Computed values

At the r2SCAN level, Ni3Sn [Pmmn] shows a cell volume V of 100.2 Å³ and a number of atoms in the cell of 8.

According to mBEEF, intermetallic LiScCuAl [F-43m] has a cell volume V of 240.6 Å³, a number of atoms in the cell of 16 and a volume per atom of 15.04 Å³.

At the HSE06 level, Zr5GeN8 [I-4] shows a cell volume V of 312.4 Å³ and a number of atoms in the cell of 28.

According to PET-OMat-S (machine-learned potential), K4Mg4As2BiSb [I4mm] has a cell volume V of 733.7 Å³ and a number of atoms in the cell of 24.

According to r2SCAN, InGe2Sb [I-42d] has a cell volume V of 466.4 Å³, a number of formula units Z of 4 and a volume per atom of 29.15 Å³.

According to r2SCAN, intermetallic Au5ZnIn [Cmcm] has a cell volume V (28 atoms) of 507.9 Å³.

According to LDA, AlB4N4P [Cm] has a cell volume V of 224.0 Å³ and a number of atoms in the cell of 20.

According to LDA, the potassium thallium chloride KTlCl2 [R-3m] has a cell volume V (hexagonal axes, Z = 3) of 346.2 Å³ and a volume per atom of 28.85 Å³.

According to r2SCAN, CuB3SeS3 [C2/m] has a cell volume V (Z = 4) of 479.0 Å³ and a volume per atom of 14.97 Å³.

At the r2SCAN level, Sn4SiGe3 [P3m1] shows a cell volume V of 227.2 Å³, a number of formula units Z of 1 and a volume per atom of 28.40 Å³.

At the r²SCAN+rVV10 level, zincblende zinc monoselenide [F-43m] shows a cell volume V of 179.4 Å³ and a number of atoms in the cell of 8.

At the r2SCAN level, the aluminum zirconium oxide Al2ZrO5 [Cmcm] shows a cell volume V (Z = 4) of 356.7 Å³.

According to r2SCAN, the hafnium zirconium sulfide HfZr3S8 [Amm2] has a cell volume V (24 atoms) of 496.2 Å³.

At the PET-OMAD-S (machine-learned potential) level, Ge3Si [P3m1] shows a cell volume V of 87.82 Å³, a number of formula units Z of 1 and a volume per atom of 21.95 Å³.

At the r2SCAN level, intermetallic Ca3Fe2Ni4 [C2/m] shows a cell volume V (18 atoms) of 324.9 Å³.

According to r2SCAN, the hafnium tin oxide HfSnO4 [R-3m] has a cell volume V (hexagonal axes) of 194.2 Å³, a number of atoms in the cell of 18 and a volume per atom of 10.79 Å³.

At the r2SCAN level, rocksalt hafnium(III) nitride shows a cell volume V (Z = 4) of 91.83 Å³.

At the PBE level, KBaAg [Cmcm] shows a cell volume V of 590.0 Å³ and a number of atoms in the cell of 12.

According to r²SCAN+rVV10, ZrAg2Rb2Se2S2 [C2] has a cell volume V (Z = 2) of 506.9 Å³ and a volume per atom of 28.16 Å³.

At the PBEsol level, the calcium oxide CaO3 [Aea2] shows a cell volume V (16 atoms) of 191.4 Å³.

At the r2SCAN level, Al5NAs3Sb [Cm] shows a cell volume V (Z = 2) of 415.9 Å³.

According to r²SCAN+D4, the tantalum sulfide TaS5 [P21/m] has a cell volume V (12 atoms) of 259.3 Å³.

At the r²SCAN+rVV10 level, the bismuth niobium oxide BiNbO3 [P21/c] shows a cell volume V (20 atoms) of 301.4 Å³.

According to r2SCAN, CsHBr4 [Cm] has a cell volume V (Z = 2) of 404.2 Å³.